First-principles data

## CsLiCdF₆ (space group P312)
PET-MAD-S 1.6 (machine-learned potential) results
lowest Γ-point phonon frequency excluding acoustic modes (imaginary reported as negative): 59.84 cm-1

## Nb3MoS8 (space group R3m), +1.5% biaxial strain in the (0001) plane
rVV10 results
lowest Γ-point phonon frequency excluding acoustic modes (imaginary reported as negative): 82.30 cm-1

## BaCaZnTe₃ (space group Cmcm), shear strain of +2.25% between the [001] and [100] directions
r2SCAN meta-GGA results
lowest Γ-point phonon frequency excluding acoustic modes (imaginary reported as negative): 29.30 cm-1
orientationally averaged electronic relative permittivity ε_r,∞: 6.394
n_avg (long-wavelength limit, mean over directions): 2.529

## wurtzite-derived ZnSiN₂, -1% biaxial strain parallel to (001)
GGA-PBEsol results
lowest Γ-point phonon frequency excluding acoustic modes (imaginary reported as negative): 142.7 cm-1
orientationally averaged electronic relative permittivity ε_r,∞: 5.186
n_avg (long-wavelength limit, mean over directions): 2.277
experimental value: ZnSiN2 (Pna21): refractive index = 2.18 (film, at 676.4 nm, in the basal plane, TM guided mode, assumed to be n_y)

## VTl₂F₄ (space group I4/mmm), +2.4% (001) biaxial strain, out-of-plane dimension fixed
GGA-PBEsol results
lowest Γ-point phonon frequency excluding acoustic modes (imaginary reported as negative): 26.82 cm-1

## AuZnGa (space group P6̄2m)
GGA-PBEsol results
lowest Γ-point phonon frequency excluding acoustic modes (imaginary reported as negative): 28.17 cm-1

## CsRbHOCl (space group P1)
HISS results
lowest Γ-point phonon frequency excluding acoustic modes (imaginary reported as negative): 34.60 cm-1

## CsKCd₂As₂ (space group P3̄m1)
r2SCAN meta-GGA results
lowest Γ-point phonon frequency excluding acoustic modes (imaginary reported as negative): 39.00 cm-1

## Ba₂SrPbSe₄ (space group P2/m), +2.25% biaxial strain parallel to (001)
GGA-PBEsol results
lowest Γ-point phonon frequency excluding acoustic modes (imaginary reported as negative): 34.76 cm-1
orientationally averaged electronic relative permittivity ε_r,∞: 6.863
n_avg (long-wavelength limit, mean over directions): 2.620

## Sn₂Si₇C (space group R3m), -1.5% biaxial strain parallel to (0001)
GGA-PBEsol results
lowest Γ-point phonon frequency excluding acoustic modes (imaginary reported as negative): 44.55 cm-1

## Au2InSnSb2 (space group R3m)
PET-OMat-S (machine-learned potential) results
lowest Γ-point phonon frequency excluding acoustic modes (imaginary reported as negative): 23.01 cm-1

## BaWS₄ (space group I4₁/amd)
vdW-DF3-opt1 results
lowest Γ-point phonon frequency excluding acoustic modes (imaginary reported as negative): -47.03 cm-1